DFT results

When a Sb atom occupying a Ge lattice site in ordered BeGe0.5Si0.5N2 [I-4] is calculated with r²SCAN, against HSE06's band edges, the donor ionization energy is 1.03 eV and the min(ET − EV, EC − ET) for the deepest defect level is 1.03 eV. We ran r²SCAN, against HSE06's band edges on interstitial H in MgZn2S3 [Cmc21] and found that its donor ionization energy is 1.53 eV, its min(ET − EV, EC − ET) for the deepest defect level is 1.53 eV, its acceptor level position above Ev is 2.30 eV and its defect formation energy of interstitial hydrogen in the +1 charge state for EF at the top of the valence band is 0.13 eV. When Pt on Al's site in GaAlAsP [R3m] is calculated with r²SCAN, against HSE06's band edges, the donor ionization energy is 1.45 eV, the acceptor level position above Ev is 1.11 eV and the min(ET − EV, EC − ET) for the deepest defect level is 0.98 eV. We ran r²SCAN, against HSE06's band edges on interstitial O in gamma-magnesium orthogermanate and found that its donor ionization energy is 3.91 eV, its acceptor level position above Ev is 4.16 eV and its min(ET − EV, EC − ET) for the deepest defect level is 1.32 eV. When interstitial H in BeSiAs2 [Pna21] is calculated with r²SCAN, against HSE06's band edges, the donor ionization energy is 0.96 eV, the acceptor level position above Ev is 0.58 eV, the min(ET − EV, EC − ET) for the deepest defect level is 0.58 eV and the defect formation energy of interstitial hydrogen in the +1 charge state for EF at the top of the valence band is 1.49 eV.